Computed values

[diffusion Monte Carlo on cohesion (with LDA's fixed nodes)] CaC2 (calcium carbide) (I4/mmm, #139): diffusion Monte Carlo cohesive energy = 5.86 eV atom⁻¹
[diffusion Monte Carlo on cohesion (with LDA's fixed nodes)] Ca(PF6)2 (P-4m2, #115): diffusion Monte Carlo cohesive energy = 4.38 eV atom⁻¹
[diffusion Monte Carlo on cohesion (with LDA's fixed nodes)] RbTe4 (Pbcm): diffusion Monte Carlo cohesive energy = 2.403 eV atom⁻¹
[diffusion Monte Carlo on cohesion (with LDA's fixed nodes)] Ba6Si2OS (R-3, #148): diffusion Monte Carlo cohesive energy = 3.80 eV atom⁻¹
[diffusion Monte Carlo on cohesion (with LDA's fixed nodes)] Li6O(AsO4)Cl (F-43m, #216): diffusion Monte Carlo cohesive energy = 4.25 eV atom⁻¹
[diffusion Monte Carlo on cohesion (with LDA's fixed nodes)] As2TeSe2 (P21/c): diffusion Monte Carlo cohesive energy = 2.69 eV atom⁻¹
[diffusion Monte Carlo on cohesion (with LDA's fixed nodes)] NaSi3BO8 (P-1): diffusion Monte Carlo cohesive energy = 6.28 eV atom⁻¹
[diffusion Monte Carlo on cohesion (with LDA's fixed nodes)] Si2N3H (Cmc2_1, #36): diffusion Monte Carlo cohesive energy = 5.48 eV atom⁻¹